DFT results

At the r²SCAN+rVV10 with HSE06 band edges level, a V_In center in Sr3In2P4 (space group Pnnm, No. 58) shows an ε(+1/+2) − Ev of 0.12 eV and an Ec − ε(+1/+2) of 1.21 eV.

According to HSE06 hybrid DFT, a V_Mg center in Ba3MgNb2O9 (space group P-3m1, No. 164) has an ε(+3/+4) − Ev of 1.04 eV and an Ec − ε(+3/+4) of 3.23 eV.

At the r2SCAN meta-GGA level, a P_Si center in a-O0.6667Si0.3333 (averaged over sites) (remark: the same calculation in HSE06 failed its lab check; a learned potential made the glass) shows an ε(0/+1) − Ev of 4.83 eV, an ε(-1/0) − Ev of 4.23 eV and an ε(-1/+1) − Ev of 4.53 eV.

According to PBE0, the C_N-Li_Al complex in w-AlN (remark: C_N–Li_Al(+3) can rearrange into a lower defect; C_N–Li_Al(+2) has rearranged away from the named sites; C_N–Li_Al can rearrange into a lower defect) has an ε(+2/+3) − Ev of 1.55 eV.

At the HSE06 hybrid DFT level, a Ti_i center in Zr5Ti7O24 (space group Pc, No. 7) shows an ε(+2/+4) − Ev of 3.58 eV, an Ec − ε(+2/+4) of 1.26 eV, an ε(+1/+2) − Ev of 4.01 eV and an Ec − ε(+1/+2) of 0.83 eV.

At the r²SCAN+rVV10 with HSE06 band edges level, a N_Se center in HgGa4As4Se (space group R3m, No. 160) shows an ε(-1/0) − Ev of 0.02 eV and an Ec − ε(-1/0) of 0.96 eV.

According to HSE06 hybrid DFT, Mg on Si's site next to a vacancy of Si in 4H-SiC (space group P63mc) (remark: Mg_Si–v_Si(-2) can rearrange into a lower defect; Mg_Si–v_Si(-3) can rearrange into a lower defect; Mg_Si–v_Si can rearrange into a lower defect) has an ε(-3/-2) − Ev of 2.16 eV and an Ec − ε(-3/-2) of 0.98 eV.

At the r²SCAN with HSE06 band edges level, a H_i center in LaCuOSe (space group P4/nmm, No. 129) (remark: further charges may be stable) shows an ε(-1/+1) − Ev of 1.20 eV and an Ec − ε(-1/+1) of 1.52 eV.